{"compound": "ordered Ge0.75Si0.25", "space_group": "R3m, no. 160", "method": "r²SCAN", "conventional cell volume (hexagonal axes) [Å³]": 265.5, "number of atoms in the cell": 12, "volume per atom [Å³]": 22.13}